Calculated properties

DFT-PBEsol predicts that SrBaK₂I₆ (space group No. 146) (-1% biaxial strain in the (0001) plane) has a computed E_g of 4.13 eV. GW (G0W0@r2SCAN) predicts that TaLiS₃ (space group No. 161) has a computed E_g of 1.30 eV.